Ru2HfSi [P4/mmm] by r²SCAN → average volume of ruthenium atoms by Bader partitioning 16.9 Å³, average volume of hafnium atoms by Bader partitioning 11.3 Å³, average volume of silicon atoms by Bader partitioning 13.0 Å³
orthorhombic K₂CrF₅ [Pnma, #62] by r2SCAN+U → average volume of potassium atoms by Bader partitioning 18.7 Å³, average volume of chromium atoms by Bader partitioning 7.4 Å³, average volume of fluorine atoms by Bader partitioning 14.6 Å³
tetragonal Zr₅Si₂Bi [I4/mcm, #140] by r²SCAN → average volume of zirconium atoms by Bader partitioning 17.6 Å³, average volume of silicon atoms by Bader partitioning 22.5 Å³, average volume of bismuth atoms by Bader partitioning 32.4 Å³
cubic Cd₃BeTe₄ [P4̄3m, #215] by r2SCAN+rVV10 → average volume of cadmium atoms by Bader partitioning 24.3 Å³, average volume of beryllium atoms by Bader partitioning 3.3 Å³, average volume of tellurium atoms by Bader partitioning 43.3 Å³
CrO(PO4) [Cc] by r2SCAN+U → average volume of chromium atoms by Bader partitioning 7.3 Å³, average volume of phosphorus atoms by Bader partitioning 2.8 Å³, average volume of oxygen atoms by Bader partitioning 15.6 Å³
monoclinic TlGaBr₄ [P2₁/c, #14] by r2SCAN+rVV10 → average volume of thallium atoms by Bader partitioning 32.0 Å³, average volume of gallium atoms by Bader partitioning 12.2 Å³, average volume of bromine atoms by Bader partitioning 37.4 Å³
orthorhombic BaSn₄Bi [Immm, #71] by r²SCAN → average volume of barium atoms by Bader partitioning 28.9 Å³, average volume of tin atoms by Bader partitioning 32.5 Å³, average volume of bismuth atoms by Bader partitioning 32.8 Å³
orthorhombic TlNpTaO₆ [Imma, #74] by r2SCAN+U → average volume of thallium atoms by Bader partitioning 35.3 Å³, average volume of neptunium atoms by Bader partitioning 14.0 Å³, average volume of tantalum atoms by Bader partitioning 9.0 Å³, average volume of oxygen atoms by Bader partitioning 15.6 Å³
orthorhombic Zr₅Ge₂As₂ [Cmce, #64] by r²SCAN → average volume of zirconium atoms by Bader partitioning 15.6 Å³, average volume of germanium atoms by Bader partitioning 22.8 Å³, average volume of arsenic atoms by Bader partitioning 26.1 Å³
MgSn(CO3)2 [R-3] by r²SCAN → average volume of magnesium atoms by Bader partitioning 4.7 Å³, average volume of tin atoms by Bader partitioning 19.4 Å³, average volume of carbon atoms by Bader partitioning 3.1 Å³, average volume of oxygen atoms by Bader partitioning 14.0 Å³
orthorhombic UNi₅Si₃ [Pnma, #62] by r²SCAN → average volume of uranium atoms by Bader partitioning 18.8 Å³, average volume of nickel atoms by Bader partitioning 12.1 Å³, average volume of silicon atoms by Bader partitioning 12.3 Å³
tetragonal EuCu₂Ge₂ [I4/mmm, #139] by r²SCAN → average volume of europium atoms by Bader partitioning 18.9 Å³, average volume of copper atoms by Bader partitioning 14.6 Å³, average volume of germanium atoms by Bader partitioning 20.1 Å³
orthorhombic CoTe₂O₅ [Pnma, #62] by r2SCAN+U → average volume of cobalt atoms by Bader partitioning 9.3 Å³, average volume of tellurium atoms by Bader partitioning 18.5 Å³, average volume of oxygen atoms by Bader partitioning 14.3 Å³
orthorhombic ordered Mg₀.₅Cd₀.₅PuO₄ [Cmmm, #65] by r2SCAN+U → average volume of magnesium atoms by Bader partitioning 5.0 Å³, average volume of cadmium atoms by Bader partitioning 13.8 Å³, average volume of plutonium atoms by Bader partitioning 14.2 Å³, average volume of oxygen atoms by Bader partitioning 13.7 Å³
orthorhombic LaAuAs₂ [Pnma, #62] by r²SCAN → average volume of lanthanum atoms by Bader partitioning 21.4 Å³, average volume of gold atoms by Bader partitioning 20.4 Å³, average volume of arsenic atoms by Bader partitioning 24.8 Å³
triclinic C₁₂H₃₆AgBiI₁₂N₄ [P1̄, #2] by r2SCAN+rVV10 → average volume of silver atoms by Bader partitioning 23.6 Å³, average volume of bismuth atoms by Bader partitioning 24.4 Å³, average volume of carbon atoms by Bader partitioning 8.8 Å³, average volume of nitrogen atoms by Bader partitioning 12.5 Å³, average volume of hydrogen atoms by Bader partitioning 5.5 Å³, average volume of iodine atoms by Bader partitioning 47.6 Å³
YMg9Pd2 [I41/amd] by r²SCAN → average volume of yttrium atoms by Bader partitioning 23.2 Å³, average volume of magnesium atoms by Bader partitioning 11.3 Å³, average volume of palladium atoms by Bader partitioning 55.6 Å³
tetragonal Y₂CoRu₃Si₄ [P4̄m2, #115] by r²SCAN → average volume of yttrium atoms by Bader partitioning 14.6 Å³, average volume of cobalt atoms by Bader partitioning 14.4 Å³, average volume of ruthenium atoms by Bader partitioning 19.6 Å³, average volume of silicon atoms by Bader partitioning 14.5 Å³
Sc6C2O3N [C2/m] by r²SCAN → average volume of scandium atoms by Bader partitioning 9.1 Å³, average volume of carbon atoms by Bader partitioning 15.7 Å³, average volume of oxygen atoms by Bader partitioning 13.2 Å³, average volume of nitrogen atoms by Bader partitioning 14.1 Å³
monoclinic Ti₂Nb₄Ga₃C₃ [C2/c, #15] by r²SCAN → average volume of titanium atoms by Bader partitioning 9.6 Å³, average volume of niobium atoms by Bader partitioning 13.8 Å³, average volume of gallium atoms by Bader partitioning 20.0 Å³, average volume of carbon atoms by Bader partitioning 11.7 Å³
trigonal Cs₃Tl₂NpF₉ [P3̄m1, #164] by r2SCAN+U → average volume of cesium atoms by Bader partitioning 40.2 Å³, average volume of thallium atoms by Bader partitioning 28.9 Å³, average volume of neptunium atoms by Bader partitioning 16.8 Å³, average volume of fluorine atoms by Bader partitioning 18.7 Å³
orthorhombic Zr₃InC [Cmcm, #63] by r²SCAN → average volume of zirconium atoms by Bader partitioning 16.7 Å³, average volume of indium atoms by Bader partitioning 30.3 Å³, average volume of carbon atoms by Bader partitioning 15.5 Å³
CsEuAg2Te4 [P4mm] by r2SCAN+rVV10 → average volume of cesium atoms by Bader partitioning 37.9 Å³, average volume of silver atoms by Bader partitioning 21.1 Å³, average volume of europium atoms by Bader partitioning 20.6 Å³, average volume of tellurium atoms by Bader partitioning 36.9 Å³
orthorhombic Li₂NH [Pnma, #62] by r²SCAN → average volume of lithium atoms by Bader partitioning 3.2 Å³, average volume of nitrogen atoms by Bader partitioning 21.0 Å³, average volume of hydrogen atoms by Bader partitioning 4.5 Å³